B2 lithium auride by PBE -> unit-cell volume 30.11 Å³, number of formula units Z 1
RuSi (C2/m) by r²SCAN -> unit-cell volume (8 atoms) 117.0 Å³, volume per atom 14.63 Å³
WCaSrO<sub>5</sub> (P1) by PBEsol -> unit-cell volume (Z = 1) 127.1 Å³
TeO3 (Pnna) by PET-OMAD-S+D3(BJ) (machine-learned potential) -> unit-cell volume (Z = 4) 215.2 Å³
BiYNa<sub>2</sub>O<sub>4</sub> (P2/m) by r²SCAN -> unit-cell volume 115.1 Å³, number of formula units Z 1, volume per atom 14.39 Å³
InZnAu<sub>4</sub>Ca (I-4m2) by LDA -> unit-cell volume 255.8 Å³, number of atoms in the cell 14
Sn3Ge5 (Cm) by GFN1-xTB (tight binding) -> unit-cell volume (16 atoms) 436.0 Å³, volume per atom 27.25 Å³
Al<sub>4</sub>P<sub>3</sub>Sb (Amm2) by PBE -> unit-cell volume 367.6 Å³, number of formula units Z 2
InAuO<sub>2</sub> (R-3m) by r²SCAN -> unit-cell volume (hexagonal axes, Z = 3) 177.0 Å³
Na2MnSnBr6 (R3) by r²SCAN -> unit-cell volume (hexagonal axes, Z = 3) 895.7 Å³, volume per atom 29.86 Å³
AuHf8Zr7O32 (P1) by r²SCAN -> unit-cell volume (Z = 1) 541.4 Å³
InCaSeS (R3m) by HSE06 -> unit-cell volume (hexagonal axes, Z = 3) 296.0 Å³
cubic KCdF3 (Pm-3m) by PBEsol -> unit-cell volume (5 atoms) 85.01 Å³
niobium(IV) oxide (P6<sub>3</sub>/mmc) by rev-vdW-DF2 -> unit-cell volume (Z = 4) 148.9 Å³
SnSi<sub>4</sub>Ge<sub>5</sub> (Imm2) by PBEsol -> unit-cell volume 453.1 Å³, number of formula units Z 2, volume per atom 22.66 Å³
GaLaPoO<sub>6</sub> (P-31c) by r²SCAN -> unit-cell volume 254.0 Å³, number of formula units Z 2, volume per atom 14.11 Å³
KAsS2 (C2/c) by r²SCAN -> unit-cell volume 457.1 Å³, number of atoms in the cell 16, volume per atom 28.57 Å³
Ga<sub>3</sub>Pd<sub>4</sub>Hf (R-3m) by r²SCAN -> unit-cell volume (hexagonal axes, 24 atoms) 370.4 Å³
FeMn<sub>2</sub>As (F-43m) by LDA -> unit-cell volume 174.5 Å³, number of atoms in the cell 16
AlGa<sub>3</sub>InSbAs<sub>4</sub> (Cm) by r²SCAN -> unit-cell volume (20 atoms) 502.3 Å³
AuPdO<sub>2</sub> (Pmmm) by r²SCAN -> unit-cell volume 55.08 Å³, number of atoms in the cell 4
SnSiGe2Se8 (C2) by MACE-MPA-0 (machine-learned potential) -> unit-cell volume 710.4 Å³, number of atoms in the cell 24
BiSr<sub>2</sub>I (Fd-3m) by r2SCAN+rVV10 -> unit-cell volume (64 atoms) 2584 Å³
WAl3 (I4/mmm) by PBEsol -> unit-cell volume (Z = 2) 119.0 Å³